First-principles data

- Rh4AuMg3 in I4/mmm: r²SCAN cell volume V 476.9 Å³, number of atoms in the cell 32, volume per atom 14.90 Å³
- rhombohedral ScAs3Te6 in R3m: DFT-LDA unit cell volume (hexagonal axes) 817.5 Å³, number of formula units Z 3, volume per atom 27.25 Å³
- orthorhombic KNaS in Pnma: HSE conventional cell volume 420.2 Å³, number of formula units Z 4
- GaN in R-3m: MACE-MPA-0 (machine-learned potential) volume of the unit cell (hexagonal axes) 150.5 Å³, number of formula units Z 6
- Cr3WCu4Al4 in I4mm: MACE-MPA-0 (machine-learned potential) unit cell volume (Z = 2) 313.8 Å³, volume per atom 13.08 Å³
- rhombohedral Nb5WOs2 in R-3m: r²SCAN conventional cell volume (hexagonal axes) 397.0 Å³, number of formula units Z 3
- La2Pt in Pnma: GGA-PBEsol unit-cell volume 330.0 Å³, number of atoms in the cell 12
- luzonite-type Ga0.75In0.25N: rSCAN unit cell volume 100.4 Å³, number of atoms in the cell 8
- tetragonal Cs3TaSe4 in I-42m: GGA-PBEsol unit cell volume (16 atoms) 785.5 Å³
- Ti2V3C4 in C2/m: r2SCAN+D3(BJ) cell volume V (18 atoms) 182.0 Å³
- FePt2Ni in P4/mmm: GGA-PBE cell volume (Z = 1) 55.14 Å³
- orthorhombic In6PAs5 in C222: r2SCAN+D3(BJ) unit cell volume 662.8 Å³, number of formula units Z 2
- orthorhombic Hg6SeTe5 in Pmm2: r2SCAN+rVV10 volume of the unit cell (12 atoms) 404.9 Å³
- Sr3As2O6 in R-3: r²SCAN unit cell volume (hexagonal axes) 527.7 Å³, number of formula units Z 3
- triclinic AgSc3S4Cl2 in P1: r²SCAN unit cell volume 229.9 Å³, number of formula units Z 1, volume per atom 22.99 Å³
- tetragonal ZrHfAg in P4/nmm: PET-OMAD-S (machine-learned potential) unit cell volume (Z = 2) 120.9 Å³